Calculated properties

DFT-r2SCAN predicts that Ba₂In₂Ga [C2/m] has a stiffness coefficient c46 of -1.4 GPa.

DFT-r2SCAN predicts that NdCuGa₃ [I4mm] has a stiffness coefficient c11 of 149 GPa, a stiffness coefficient c12 of 45.5 GPa, a stiffness coefficient c13 of 73.6 GPa, a stiffness coefficient c33 of 140 GPa, a stiffness coefficient c44 of 59.1 GPa and a stiffness coefficient c66 of 56.1 GPa.

r2SCAN+rVV10 predicts that Ba₂PrInSe₅ [Cmc2₁] has a stiffness coefficient c11 of 87.2 GPa, a stiffness coefficient c12 of 24.5 GPa, a stiffness coefficient c13 of 31.8 GPa, a stiffness coefficient c22 of 50.3 GPa, a stiffness coefficient c23 of 27.9 GPa and a stiffness coefficient c33 of 56.0 GPa.

r2SCAN+U gives RbNa₂Mn₃(P₂O₇)₂Cl [C2/c] a stiffness coefficient c11 of 107 GPa, a stiffness coefficient c12 of 37.3 GPa, a stiffness coefficient c13 of 50.5 GPa, a stiffness coefficient c22 of 118 GPa, a stiffness coefficient c23 of 35.5 GPa and a stiffness coefficient c33 of 107 GPa.

r2SCAN+U gives Co2FeF6 [C2/m] a stiffness coefficient c11 of 163 GPa, a stiffness coefficient c12 of 96.0 GPa, a stiffness coefficient c13 of 85.5 GPa, a stiffness coefficient c22 of 155 GPa, a stiffness coefficient c23 of 82.3 GPa and a stiffness coefficient c33 of 99.6 GPa.

DFT-r2SCAN gives La₂RhPdAs₂O₂ [P4̄m2] a stiffness coefficient c11 of 176 GPa, a stiffness coefficient c12 of 63.0 GPa, a stiffness coefficient c13 of 69.6 GPa, a stiffness coefficient c33 of 107 GPa, a stiffness coefficient c44 of 38.7 GPa and a stiffness coefficient c66 of 43.9 GPa.

DFT-r2SCAN predicts that BaMgPd [P4/nmm] has a stiffness coefficient c11 of 54.6 GPa, a stiffness coefficient c12 of 18.0 GPa, a stiffness coefficient c13 of 18.8 GPa, a stiffness coefficient c33 of 22.1 GPa, a stiffness coefficient c44 of 17.2 GPa and a stiffness coefficient c66 of 17.1 GPa.

DFT-r2SCAN predicts that Nb4InC2N [P-6m2] has a stiffness coefficient c11 of 394 GPa, a stiffness coefficient c12 of 111 GPa, a stiffness coefficient c13 of 131 GPa, a stiffness coefficient c33 of 357 GPa and a stiffness coefficient c44 of 114 GPa.

DFT-r2SCAN predicts that BaLaZnRuO6 [P1] has a stiffness coefficient c24 of 12.1 GPa, a stiffness coefficient c25 of 4.5 GPa, a stiffness coefficient c26 of -2.6 GPa, a stiffness coefficient c34 of -12.0 GPa, a stiffness coefficient c35 of -6.2 GPa and a stiffness coefficient c36 of -4.7 GPa.

DFT-r2SCAN predicts that Sr2Pt2Ga [C2/c] has a stiffness coefficient c46 of 3.5 GPa.

r2SCAN+rVV10 and r2SCAN predicts that CdBeTe2 [Pmn21] has a stiffness coefficient c11 of 78.3 GPa, a stiffness coefficient c12 of 22.7 GPa, a stiffness coefficient c13 of 35.4 GPa, a stiffness coefficient c22 of 95.4 GPa, a stiffness coefficient c23 of 42.5 GPa and a stiffness coefficient c33 of 72.0 GPa.

DFT-r2SCAN gives TiW₆Cr [P4/mmm] a stiffness coefficient c11 of 444 GPa, a stiffness coefficient c12 of 223 GPa, a stiffness coefficient c13 of 185 GPa, a stiffness coefficient c33 of 475 GPa, a stiffness coefficient c44 of 115 GPa and a stiffness coefficient c66 of 140 GPa.

DFT-r2SCAN predicts that YPt₂Zn₅ [Immm] has a stiffness coefficient c44 of 17.1 GPa, a stiffness coefficient c55 of 48.7 GPa and a stiffness coefficient c66 of 38.2 GPa.

r2SCAN+rVV10 predicts that Ca2SnSe3 [Immm] has a stiffness coefficient c11 of 93.3 GPa, a stiffness coefficient c12 of 17.2 GPa, a stiffness coefficient c13 of 48.2 GPa, a stiffness coefficient c22 of 129 GPa, a stiffness coefficient c23 of 17.8 GPa and a stiffness coefficient c33 of 97.8 GPa.

r2SCAN+U predicts that Zn₂WO₄ [C2/c] has a stiffness coefficient c44 of 51.9 GPa, a stiffness coefficient c55 of 63.8 GPa, a stiffness coefficient c66 of 33.6 GPa, a stiffness coefficient c15 of 10.0 GPa, a stiffness coefficient c25 of 14.8 GPa and a stiffness coefficient c35 of 23.8 GPa.

r2SCAN+U gives VO [Pmmn] a stiffness coefficient c11 of 377 GPa, a stiffness coefficient c12 of 49.4 GPa, a stiffness coefficient c13 of 178 GPa, a stiffness coefficient c22 of 418 GPa, a stiffness coefficient c23 of 46.1 GPa and a stiffness coefficient c33 of 288 GPa.